Simulation summary

HSE06 run on Tl2Cu3CrF12 [C2/m] finished: computed bandgap Eg for a single spin orientation = 4.88 eV
HSE06 run on Ni(NO3)3 [Ima2] finished: computed bandgap Eg for a single spin orientation = 4.85 eV
HSE06 run on Tl4AgPu3S8 [R-3m] finished: computed bandgap Eg for a single spin orientation = 2.31 eV
HSE06 run on FrMo2O6 [Fd-3m] finished: computed bandgap Eg for a single spin orientation = 3.37 eV
HSE06 run on Y2CmN3 [P-3m1] finished: computed bandgap Eg for a single spin orientation = 1.61 eV
HSE06 run on CuMnZrS4 [Imma] finished: computed bandgap Eg for a single spin orientation = 0.91 eV